Formula; Symmetry; Functional; Density of states at the Fermi energy [per eV per atom]
Mg5Bi; Cmmm; r²SCAN; 0.39
As3Au3La2; P63/mcm, hexagonal; r2SCAN+rVV10; 0.053
La2NiS5Zr; Cmc21, orthorhombic; r²SCAN; 0.057
Ca3MoN3; P63/m, hexagonal; r²SCAN; 0.30
AlBa3Fe2O9; P-3m1, trigonal; r2SCAN+U; 0.40
Ag4Ga2In5; P-1, triclinic; r²SCAN; 0.34
ordered CoGa0.5Al0.5; P4/mmm, tetragonal; r²SCAN; 0.29
Al14Ta; P42/mnm, tetragonal; r²SCAN; 0.36
B8Cr3Mn3; Pmm2, orthorhombic; r²SCAN; 0.41
Au12BaGa6; R-3m, rhombohedral; r²SCAN; 0.30
Rh2RuV3; Cmmm, orthorhombic; r²SCAN; 0.87
CaIn5PdPt; Imm2, orthorhombic; r²SCAN; 0.30
ordered EuGe0.75Si0.25; Pmm2, orthorhombic; r²SCAN; 0.79
Al5Pd6Zn; Immm, orthorhombic; r²SCAN; 0.30
CoPd2Zr6; P-62m, hexagonal; r²SCAN; 0.79
Al3Sc4; P6/mmm, hexagonal; r²SCAN; 1.06
Y3Pd4Sn4; Immm; r²SCAN; 0.62
Ir4La2Sb3Sn; P-4m2, tetragonal; r²SCAN; 0.62
Ga5NbRu6; Cmmm, orthorhombic; r²SCAN; 0.66
Mg2PtZr; Cmcm, orthorhombic; r²SCAN; 0.56
CrSb2Te6Tl3; C2/m, monoclinic; r2SCAN+rVV10; 0.029
FeTiV2; Immm, orthorhombic; r²SCAN; 0.54
MgMnAs; P4/nmm; r²SCAN; 0.44
HfN4NbSc2; P2/m, monoclinic; r²SCAN; 0.32